Formula & Space group & Method & Remark & Total spin moment [μB per formula unit] \\
\hline
CaAlSi & I41md & r2SCAN+rVV10 & - & 0.00 \\
Nd5O4(TeO3)2Cl3 & C2/m & r2SCAN+rVV10 & 4f moments left out & 0.00 \\
NbReS2Se2 & P3m1, no. 156 & vdW-DF-C09 & - & 0.00 \\
Hf3Sn7O20 & P2/m & HSE & - & 0.00 \\
manganese gallium germanide (MnGaGe) & P4/nmm, no. 129 & r²SCAN & other calculations of this phase find no net moment & 3.07 \\
lanthanum nickel phosphide (La2Ni12P7) & P-6, no. 174 & r²SCAN & - & 0.00 \\
tantalum vanadium nitride (Ta2VN5) & Pnma, no. 62 & r²SCAN & - & 0.00 \\
Hf4C3O & R-3m, no. 166 & r²SCAN & - & 0.00 \\